Simulation summary

According to PBEsol, hexagonal perovskite NiBaO3 (biaxial ε_∥ = +1%, (11-20) plane) has a m_h* (harmonic average over directions) of 2.039 m_e, an E_strain of 1.486 meV/atom and an avg. in-plane stress (+ = tension) of 2.086 GPa.

At the HSE06 level, MgScInSiO6 (R3) (remark: doubtful) shows a m_h* (harmonic average over directions) of 1.740 m_e.

According to PBEsol+D3(BJ), AlCs2Cl5 (No. 123) (remark: doubtful) has a m_h* (harmonic average over directions) of 1.317 m_e.

According to r2SCAN, Zn2Ag4Si2Se7S (No. 1) (remark: doubtful) has a m_h* (harmonic average over directions) of 0.672 m_e.

At the BLYP level, AgBSi4N4 (P-43m) shows a m_h* (harmonic average over directions) of 1.283 m_e.

At the r2SCAN level, WHfO5 (No. 6) (biaxial ε_∥ = +1%, (001) plane) (remark: doubtful) shows a m_h* (harmonic average over directions) of 2.502 m_e.

According to r²SCAN+rVV10, ZrIn2F6 (No. 164) (remark: doubtful) has a m_h* (harmonic average over directions) of 2.980 m_e.

At the PBEsol level, Rb6H4ClF (No. 12) (fixed K6H4ClF cell) (remark: doubtful) shows a m_h* (harmonic average over directions) of 1.417 m_e.

At the PBEsol level, Cr3Rb3Se2S4 (No. 1) (remark: doubtful) shows a m_h* (harmonic average over directions) of 1.749 m_e.

At the rVV10 level, C2N2O (No. 61) shows a m_h* (harmonic average over directions) of 2.394 m_e.

At the r2SCAN level, NaLiTa2S4 (P-3m1) shows a m_h* (harmonic average over directions) of 0.574 m_e.

According to SOGGA11, K2NaAuO (P4/mmm) (remark: doubtful) has a m_h* (harmonic average over directions) of 2.898 m_e.

According to TM, HgZn4Se4Te (Imm2) has a m_h* (harmonic average over directions) of 0.512 m_e.

At the PBEsol level, LuKS2 (No. 194) shows a m_h* (harmonic average over directions) of 0.571 m_e, a shear modulus (VRH average) of 31.55 GPa, a Young's modulus (Voigt–Reuss–Hill average) of 77.84 GPa, an elastic modulus C11 of 97.25 GPa and an elastic modulus C12 of 29.23 GPa.

At the optB88-vdW level, ZrSrGe2O7 (No. 5) shows a m_h* (harmonic average over directions) of 2.190 m_e.

According to r²SCAN+D3(BJ), Sb2S7 (No. 2) (remark: doubtful) has a m_h* (harmonic average over directions) of 1.906 m_e.

At the r²SCAN+rVV10 level, alpha-SnSe (Pnma) (+2.25% shear strain between [100] and [001]) shows a m_h* (harmonic average over directions) of 0.308 m_e, an E_strain of 0.842 meV/atom and a τ of 0.438 GPa. As measured, unstrained SnSe (orthorhombic, distorted NaCl, Pnma) has a hole mass of 0.15 m_e.

At the BLYP level, PdIn2ClBr3 (No. 38) shows a m_h* (harmonic average over directions) of 0.578 m_e.

At the PBEsol level, VAlO4 (No. 216) (remark: doubtful) shows a m_h* (harmonic average over directions) of 1.808 m_e.

According to PBEsol, NbCrBa2O6 (No. 225) (uniaxial [111] strain of +0.8%) (remark: not the ground state; doubtful) has a m_h* (harmonic average over directions) of 2.780 m_e.

According to LDA, Zn2GeSiAs4 (No. 82) has a m_h* (harmonic average over directions) of 0.121 m_e.

According to vdW-DF-C09, Li2RbCs3Sb2 (No. 6) (remark: doubtful) has a m_h* (harmonic average over directions) of 3.791 m_e.

At the r2SCAN level, Ga2BaP2O7 (No. 155) (fixed BaGa2B2O7 cell) (remark: doubtful: a control may not isolate what it is meant to, or may not be quite as described) shows a m_h* (harmonic average over directions) of 1.810 m_e.

At the PBEsol level, ZnPb3Se2Te2 (No. 38) (remark: doubtful) shows a m_h* (harmonic average over directions) of 0.328 m_e.

At the optPBE-vdW level, InAg2F5 (No. 71) (remark: doubtful) shows a m_h* (harmonic average over directions) of 3.980 m_e.

According to PBEsol, KGaS2 (C2) (remark: doubtful) has a m_h* (harmonic average over directions) of 1.057 m_e.

At the PBEsol level, Zn2HgMg2Se5 (No. 119) shows a m_h* (harmonic average over directions) of 0.296 m_e.

According to r²SCAN+rVV10, ZnMg2N2 (No. 12) (remark: doubtful) has a m_h* (harmonic average over directions) of 0.556 m_e.

According to r2SCAN, TiCsO6I (No. 149) (remark: doubtful) has a m_h* (harmonic average over directions) of 3.215 m_e.

According to rVV10, C6Cl4S4 (No. 14) (+2.4% uniaxial deformation along [001], cell otherwise fixed) has a m_h* (harmonic average over directions) of 2.848 m_e, an E_strain of 0.539 meV/atom and a uniaxial stress (tension positive) of 0.386 GPa.

According to optB86b-vdW, BiAuSr2O6 (No. 12) has a m_h* (harmonic average over directions) of 2.970 m_e.

At the PBEsol level, NaAs3O4Br2 (Amm2) (remark: doubtful) shows a m_h* (harmonic average over directions) of 1.300 m_e.